| Crystal | Space group | Method | Result |
|---|---|---|---|
| monoclinic NbO8W3 | P2/m, #10 | GGA-PBEsol | unit cell volume (Z = 1) 134.1 Å³; volume per atom 11.18 Å³ |
| orthorhombic Ag2BiS4Sb | Imma, #74 | r²SCAN | volume of the conventional unit cell 698.6 Å³; number of formula units Z 4 |
| hexagonal AlCu2La | P6_3/mmc, #194 | PET-OMat-S (machine-learned potential) | unit cell volume 158.3 Å³; number of atoms in the cell 8 |
| C3H3BrN2S3 | P21/m | r2SCAN+rVV10 | unit cell volume 384.3 Å³; number of atoms in the cell 24 |
| WTi2S2Se4 | P3m1 | rev-vdW-DF2 | cell volume 189.4 Å³; number of formula units Z 1 |
| orthorhombic Ga2O4V | Imma, #74 | r2SCANh | unit cell volume (Z = 4) 289.0 Å³ |
| monoclinic RuSSb | P2_1/c, #14 | r²SCAN | cell volume V (Z = 4) 222.0 Å³ |
| cubic HfNaO6SbSr | F-43m, #216 | r²SCAN | cell volume V 518.8 Å³; number of formula units Z 4 |
| hexagonal AlNiZr | P-62m, #189 | r²SCAN | unit-cell volume 142.6 Å³; number of formula units Z 3 |
| orthorhombic CoGe2Pd | Pmn2_1, #31 | GGA-PBEsol | unit cell volume (Z = 2) 114.1 Å³; volume per atom 14.26 Å³ |
| forsterite (Mg2O4Si) | Pnma, #62 | PET-OMat-S+D3(BJ) (machine-learned potential) | unit-cell volume 291.1 Å³; number of atoms in the cell 28; volume per atom 10.39 Å³ |
| Li3PdTl2 | P4/mmm | r²SCAN | cell volume 106.5 Å³; number of atoms in the cell 6; volume per atom 17.75 Å³ |
| BeTiO3 | C2/m | r²SCAN | cell volume 181.6 Å³; number of atoms in the cell 20; volume per atom 9.080 Å³ |
| Ag2SeS4 | C2 | GGA-PBE | unit-cell volume 380.9 Å³; number of atoms in the cell 14 |
| trigonal Cl6NpPbRb | P-31c, #163 | r2SCAN+rVV10 | cell volume (Z = 2) 625.0 Å³ |
| orthorhombic O2S | Pmc2_1, #26 | HSE06+D3 | unit cell volume 171.4 Å³; number of formula units Z 4 |
| LiU3O8 | Amm2 | r²SCAN | cell volume V (24 atoms) 343.2 Å³ |
| orthorhombic CuFeLaO5Sr | Pmmm, #47 | r²SCAN | volume of the conventional unit cell 114.5 Å³; number of formula units Z 1; volume per atom 12.72 Å³ |
| monoclinic C10H10BrF6N2P | P2_1/c, #14 | r2SCAN+rVV10 | cell volume (Z = 2) 645.0 Å³; volume per atom 10.75 Å³ |
| monoclinic MoN6Ti3Zr2 | Cm, #8 | GGA-PBEsol | volume of the unit cell (24 atoms) 246.4 Å³ |
| In3AlP2SbAs | Cm | DFT-LDA | cell volume 419.4 Å³; number of formula units Z 2; volume per atom 26.21 Å³ |
| triclinic C14H14Cl2HgN2O | P-1, #2 | HSE06+D3 | unit cell volume (68 atoms) 762.4 Å³ |
| hexagonal Mn2Th | P6/mmm, #191 | r2SCAN+rVV10 | cell volume V (3 atoms) 65.13 Å³ |
| rhombohedral O4UYb | R-3m, #166 | r2SCAN+U | unit cell volume (hexagonal axes) 226.6 Å³; number of atoms in the cell 18 |